Calculated properties

At the DFT-LDA level, ordered SnSe0.4Te0.6 [R-3m, no. 166] shows a unit cell volume (hexagonal axes, 30 atoms) of 846.4 Å³.
At the GFN1-xTB (tight binding) level, zirconium niobium tungsten sulfide (ZrNb2WS8) [Pmm2, no. 25] (remark: doubtful: it relaxed to a cell whose proportions differ from the given one's by over 8%) shows a unit cell volume of 211.9 Å³, a number of formula units Z of 1 and a volume per atom of 17.66 Å³.
According to r²SCAN+rVV10, AuAgBaGeSe4 [C2, no. 5] has a unit cell volume (Z = 2) of 431.5 Å³.
According to DFT (PBEsol), Mg2Cd4SeTe5 [Pmm2] has a unit cell volume of 394.5 Å³ and a number of atoms in the cell of 12.
According to r2SCAN meta-GGA, PdPt2AgO6 [Cmmm] has a unit cell volume (20 atoms) of 234.4 Å³ and a volume per atom of 11.72 Å³.
According to DFT (PBEsol), titanium vanadium hydride (Ti2V4H13) [Amm2, no. 38] has a unit cell volume (Z = 2) of 229.5 Å³ and a volume per atom of 6.040 Å³.
According to DFT (PBE), intermetallic ZnPb3 [Pm-3m, no. 221] has a unit cell volume of 114.6 Å³ and a number of formula units Z of 1.
According to r2SCAN meta-GGA, BaMn3S4 [Pbcm] has a unit cell volume (Z = 4) of 811.2 Å³ and a volume per atom of 25.35 Å³.
According to r2SCAN meta-GGA, intermetallic Pr6Fe13Bi [I4/mcm, no. 140] has a unit cell volume of 1597 Å³, a number of atoms in the cell of 80 and a volume per atom of 19.96 Å³.
According to DFT (PBE), Al2CO [Ima2, no. 46] has a unit cell volume (32 atoms) of 371.3 Å³.
According to r2SCAN meta-GGA, intermetallic ZrZn5 [P6/mmm, no. 191] has a unit cell volume of 92.16 Å³, a number of formula units Z of 1 and a volume per atom of 15.36 Å³.
At the r²SCAN+rVV10 level, B20 RuGe shows a unit cell volume of 113.3 Å³ and a number of formula units Z of 4.
At the SevenNet-l3i5 (machine-learned potential) level, rubidium copper oxide (RbCuO2) [Cmcm, no. 63] shows a unit cell volume (Z = 4) of 323.8 Å³.
According to HSE03, Pb3HgSe2Te2 [R-3m] has a unit cell volume (hexagonal axes) of 726.4 Å³, a number of atoms in the cell of 24 and a volume per atom of 30.27 Å³.
According to SevenNet-l3i5 (machine-learned potential), α-Ga2O3 [R-3c, no. 167] has a unit cell volume (hexagonal axes, Z = 6) of 302.0 Å³ and a volume per atom of 10.07 Å³.
According to DFT (PBE), lanthanum bismuth aluminum oxide (LaBiAl2O6) [P-3m1, no. 164] has a unit cell volume of 135.0 Å³ and a number of formula units Z of 1.
According to r2SCAN meta-GGA, AgCd2InSe4 [I-42m] has a unit cell volume of 455.4 Å³ and a number of formula units Z of 2.
At the DFT-LDA level, intermetallic PdRh2 [I4/mmm, no. 139] shows a unit cell volume (6 atoms) of 81.42 Å³ and a volume per atom of 13.57 Å³.
According to r2SCAN meta-GGA, 6H-TcBaO3 [P63/mmc, no. 194] has a unit cell volume of 407.1 Å³ and a number of atoms in the cell of 30.
According to rVV10, GeSbTe3 [R3m, no. 160] has a unit cell volume (hexagonal axes) of 479.0 Å³ and a number of atoms in the cell of 15.
At the r²SCAN+rVV10 level, RuLa3N4F [I4/mcm, no. 140] shows a unit cell volume (36 atoms) of 537.1 Å³.
According to r2SCAN meta-GGA, Ba3Pd2 [R3m] has a unit cell volume (hexagonal axes, Z = 3) of 620.2 Å³.
According to rMS-RPBEl, intermetallic YVNi4 [F-43m, no. 216] (remark: not the ground state) has a unit cell volume of 331.1 Å³, a number of formula units Z of 4 and a volume per atom of 13.79 Å³.
At the r²SCAN+rVV10 level, mercury chloride (HgCl4) [I4/m, no. 87] shows a unit cell volume of 257.1 Å³ and a number of atoms in the cell of 10.
According to r2SCAN meta-GGA, Al3As2Sb [P3m1, no. 156] has a unit cell volume of 150.0 Å³, a number of formula units Z of 1 and a volume per atom of 25.00 Å³.
At the r2SCAN meta-GGA level, KY(SeO3)2 [Pnma] shows a unit cell volume (40 atoms) of 670.8 Å³.
According to r²SCAN+U, potassium manganese vanadium oxide (K2Mn3V2O9) [P-3m1, no. 164] has a unit cell volume (Z = 1) of 235.2 Å³.
At the B3LYP level, Pt [Fm-3m, no. 225] shows a unit cell volume of 64.44 Å³ and a number of atoms in the cell of 4.
According to r²SCAN+rVV10, Sc2O5Se [P21/c, no. 14] has a unit cell volume of 424.6 Å³, a number of atoms in the cell of 32 and a volume per atom of 13.27 Å³.
According to r2SCAN meta-GGA, intermetallic Ti4V3Co5 [Amm2, no. 38] has a unit cell volume of 309.4 Å³, a number of atoms in the cell of 24 and a volume per atom of 12.89 Å³.
At the PET-OMat-S (machine-learned potential) level, MnP-type ZrTe shows a unit cell volume (8 atoms) of 197.2 Å³.
According to r2SCAN meta-GGA, erbium silicide (Er5Si3) [P63/mcm, no. 193] has a unit cell volume (Z = 2) of 376.5 Å³ and a volume per atom of 23.53 Å³.